Calculated properties

With r2SCAN, we obtain for hexagonal C₂GaTa₃ [P6₃/mmc, #194] a cell volume of 157.2 Å³ and a number of atoms in the cell of 12.
Calculations on Rb3KS2 [P-4m2] with r2SCAN yield a unit cell volume of 227.1 Å³ and a number of atoms in the cell of 6.
With r2SCAN, we obtain for cubic Cu₇Ge [Fm-3m, #225] a unit cell volume (Z = 4) of 379.8 Å³ and a volume per atom of 11.87 Å³.
Calculations on trigonal Cr₃FeTe₆ [P-31c, #163] with r2SCAN yield a cell volume of 502.6 Å³ and a number of formula units Z of 2.
With r2SCAN, we obtain for monoclinic Ag₂Cu₅Pt [Cm, #8] a unit-cell volume of 217.1 Å³ and a number of atoms in the cell of 16.
Calculations on Cs2ZnSnTe4 [I-42m] with r2SCAN yield a unit cell volume of 626.8 Å³ and a number of atoms in the cell of 16.
With PBEsol, we obtain for La2Au2Ga [P4/mbm] a unit cell volume (Z = 2) of 247.9 Å³.
Calculations on LiVOsSi [F-43m] with vdW-DF-cx yield a unit cell volume of 200.9 Å³, a number of formula units Z of 4 and a volume per atom of 12.55 Å³.